| compound | symmetry | theory | result |
|---|---|---|---|
| claudetite I (arsenic trioxide) | - | r2SCAN+rVV10 | unit-cell volume (20 atoms) 306.4 Å³; volume per atom 15.32 Å³ |
| orthorhombic FeNbOsSb₂Ta | Pmm2 | DFT-r2SCAN | unit cell volume 111.7 Å³; number of formula units Z 1 |
| monoclinic NaB₃O₅ (sodium triborate) | P2₁/c | DFT-PBEsol | unit cell volume (Z = 12) 1212 Å³ |
| YSc3Ag4 | P4/mmm | DFT-r2SCAN | conventional cell volume 167.4 Å³; number of formula units Z 1 |
| In2B4N3P3 | C222 | DFT (LDA) | cell volume 274.4 Å³; number of atoms in the cell 24; volume per atom 11.43 Å³ |
| monoclinic CdGaLiMgO₄ | P2/m | DFT-r2SCAN | cell volume (Z = 1) 81.84 Å³; volume per atom 10.23 Å³ |
| tetragonal C₃Hf₂Zr | I4/mmm | PET-OMAD-S (machine-learned potential) | conventional cell volume (12 atoms) 148.9 Å³ |
| anatase-type zirconia | - | rigid-ion Morse (force field) | volume of the conventional unit cell 171.0 Å³; number of formula units Z 4 |